Simulation summary

FeN2(010) slab (#58), N-terminated, with Fe beneath by r²SCAN → moment within spheres of topmost atoms (Fe) 2.41 μB
triclinic CuWO4 (P-1), (101) surface, ending in O over O by r²SCAN → moment within spheres of topmost atoms (Cu) 0.63 μB
α-CoV2O6 (C2/m), (010) surface, ending in half a plane of CoV2O6 over CoV2O6 by r²SCAN+U → moment within spheres of topmost atoms (Co) 2.53 μB
C20H28N8Na2NiO6(101) slab (#2), terminated by 2 H, with C2NH2 (out of C4ONH5), NH2, C, H, C, NH2, C2OH3 (out of C4ONH5), C2N, C2OH and O beneath by r²SCAN+rVV10 → moment within spheres of topmost atoms (Ni) 1.60 μB